Crystal & Symmetry & Method & Second-order elastic constant C46 [GPa] \\
\hline
monoclinic Ag₄SbSe₄ & No. 12 & r2SCAN+rVV10 & -4.4 \\